{"compound": "CrZn", "space_group": "Pm-3m", "method": "MACE-MPA-0 (machine-learned potential)", "unit cell volume (Z = 1) [Å³]": 28.74}
{"compound": "Mg36Ir17Au", "space_group": "P4/mmm", "method": "r²SCAN", "unit cell volume (54 atoms) [Å³]": 899.6}
{"compound": "Li5Fe3O8", "space_group": "C2/m", "method": "r2SCAN+U", "unit cell volume (32 atoms) [Å³]": 277.4, "volume per atom [Å³]": 8.670}
{"compound": "K", "space_group": "Im-3m", "method": "AM05", "unit cell volume (2 atoms) [Å³]": 127.5}